Computed values

When monoclinic Hg₂MgZn₃S₆ (Cm, #8) is calculated with MACE-MPA-0 (machine-learned potential), the cell volume is 549.4 Å³ and the number of formula units Z is 2.